At the r2SCAN+rVV10 level, C14H14Cl2N2O4 (P21) shows a V/N of 10.2 Å3/atom.
According to r²SCAN, Cs4ZnGa2SnTe8 (Cc) has a V/N of 41.3 Å3/atom.
According to r²SCAN, Sr2PtAuGa12 (I4/mmm) has a V/N of 19.7 Å3/atom.
At the r2SCAN+rVV10 level, SmBr2F (R3m) shows a V/N of 24.8 Å3/atom.
According to LDA, Sc2AsTe (P63/mmc) (-3% biaxial strain in the (0001) plane) has a V/N of 20.7 Å3/atom.
At the HSE level, Ag2TlGaSSe3 (P1) shows a V/N of 26.3 Å3/atom.
At the r²SCAN level, Ti3Nb2N6 (Cmmm) shows a V/N of 10.5 Å3/atom.
At the r2SCAN+D3(BJ) level, BiTeCl (P6_3mc) shows a V/N of 33.1 Å3/atom.